Calculated properties

According to DFT (r2SCAN), the (010) facet of lithium zinc orthogermanate [Pc, #7] has a surface ionization energy of 6.45 eV.
According to DFT (r2SCAN), the (110) facet of CaGeN2 [I-42d, #122] has a surface ionization energy of 4.59 eV.
At the hybrid DFT (HSE06) level, the (110) facet of Sr3PbTe4 [P4/mmm, #123] (13.1 Å thick film) shows a surface ionization energy of 4.97 eV.
At the r²SCAN+rVV10 level, the (-111) surface of C24H26Cd2N4O10 [P-1] (ending in H over 2 H, from the bulk band edges) shows a surface ionization energy of 6.39 eV.
At the DFT (r2SCAN) level, the (100) facet of SiCCl3F3 [P21/c, #14] shows a surface ionization energy of 8.01 eV.
According to DFT (r2SCAN), the (001) facet of Nd3TaO7 [C2221, #20] (outermost layer O, subsurface O and NdTa, from the bulk band edges) (remark: 4f levels left out) has a surface ionization energy of 5.99 eV.
According to hybrid DFT (HSE06), the (11-2) facet of Cu3GaAl2Se6 [C2, #5] (outermost layer 3 Se, subsurface Ga2Al, 3 Se and 3 Al, from the bulk band edges) has a surface ionization energy of 5.87 eV.
At the hybrid DFT (HSE06) level, the (10-12) surface of ZnNiPdF6 [P-31c] (ending in 2 F over 2 F and ZnNi, from the bulk band edges) shows a surface ionization energy of 8.40 eV.
According to DFT-LDA, the (11-20) surface of InBiTe2 [R3m] (6.6 Å film) has a surface ionization energy of 4.65 eV.
At the rVV10 level, a sheet of InTe [R-3m] (1 layer) shows a surface ionization energy of 5.54 eV.
At the hybrid DFT (HSE06) level, the (001) facet of scheelite lanthanum orthoniobate (outermost layer 2 O, subsurface LaNb, from the bulk band edges) shows a surface ionization energy of 8.07 eV.
At the r²SCAN+rVV10 level, the (10-12) facet of ordered Cd0.5Zn0.5Se [P3m1, #156] (outermost layer half a plane of Se, subsurface CdSe, from the bulk band edges) shows a surface ionization energy of 6.16 eV.
According to r²SCAN+rVV10, the (010) facet of KAuCdS2 [P2/c, #13] (10.7 Å thick film) has a surface ionization energy of 5.16 eV.
According to hybrid DFT (HSE06), the (11-1) surface of Ag3PO4 [C2/c] (ending in half a plane of Ag over O, from the bulk band edges) has a surface ionization energy of 6.47 eV.
According to r²SCAN+rVV10, the (001) facet of Rb2Pd3S4 [Fmmm, #69] has a surface ionization energy of 3.78 eV.
According to hybrid DFT (HSE06), the (100) facet of CuC4ONH7Cl [C2/m, #12] (outermost layer O (out of CuC2ONH2), subsurface H (out of 3 H), C, CH2, 2 H (out of 3 H), CuC2NH2 (out of CuC2ONH2) and 2 Cl, from the bulk band edges) has a surface ionization energy of 6.11 eV.
According to DFT (r2SCAN), the (11-1) surface of FeRuO4 [P21/c] (ending in O over FeRuO2, from the bulk band edges) has a surface ionization energy of 6.60 eV.
At the hybrid DFT (HSE06) level, the (130) facet of Ca2BiVO6 [Cmc21, #36] (outermost layer CaO, subsurface O, from the bulk band edges) shows a surface ionization energy of 5.89 eV.
According to hybrid DFT (HSE06), the (111) facet of bixbyite indium sesquioxide [Ia-3, #206] (outermost layer 3 O, subsurface 3 O and 3 O, from the bulk band edges) has a surface ionization energy of 7.56 eV. Experimentally, In2O3 (Ia-3) has a surface ionisation energy of 8.15 eV.
At the hybrid DFT (HSE06) level, the (110) surface of Mg2CdZnSe4 [I-42m] (ending in Se over 2 Mg, from the bulk band edges) shows a surface ionization energy of 6.44 eV.
According to DFT (r2SCAN), a free-standing 2D crystal of NbSe2Cl2 (uniaxial strain of -2% in the sheet plane, transverse to the shortest primitive vector) has an ionization potential of 5.54 eV.
According to hybrid DFT (HSE06), the (010) surface of KCu2VS4 [Ama2] (ending in S over K, from the bulk band edges) has a surface ionization energy of 5.03 eV.
According to DFT (r2SCAN), the (111) facet of Na2CoF4 [Pbam, #55] has a surface ionization energy of 4.42 eV.
According to DFT (r2SCAN), a (100)-oriented slab of Al2BP3 (~7 Å thick, indexed on the ordered crystal's axes, outermost P replaced by Sb) has an ionization potential of 5.12 eV.
At the DFT (r2SCAN) level, the (101) facet of HfTi2Ni4Sb4 [I-42m, #121] (outermost layer half a plane of Sb, subsurface Ni, from the bulk band edges) shows a surface ionization energy of 4.78 eV.
According to r²SCAN+rVV10, the (110) facet of Cs2TlSb3As4 [P212121, #19] has a surface ionization energy of 3.56 eV.
According to PBEsol+SOC, a free-standing 2D crystal of MnC2O6 [R-3, #148] (1-layer) has a surface ionization energy of 7.59 eV.
At the hybrid DFT (HSE06) level, the (110) surface of Bi2(CO3)3 [I213] (ending in half a plane of CO over O, from the bulk band edges) shows a surface ionization energy of 7.70 eV.
According to DFT (r2SCAN), the (10-10) facet of trigonal dilithium hexafluorozirconate (outermost layer LiF2, subsurface ZrF2, from the bulk band edges) has a surface ionization energy of 9.36 eV.
According to hybrid DFT (HSE06), a (11-20)-oriented slab of ordered Cs0.8K0.2H (~9 Å thick, indexed on the ordered crystal's axes, outermost Cs replaced by Tl) has an ionization potential of 4.31 eV.
At the DFT (r2SCAN) level, the (10-14) facet of MgHfN2 [R-3m, #166] (outermost layer MgHfN2, subsurface MgHfN2, from the bulk band edges) shows a surface ionization energy of 4.32 eV.
At the hybrid DFT (HSE06) level, the (11-1) facet of AgGaSeS [Cc, #9] (outermost layer S, subsurface Ga, from the bulk band edges) shows a surface ionization energy of 6.40 eV.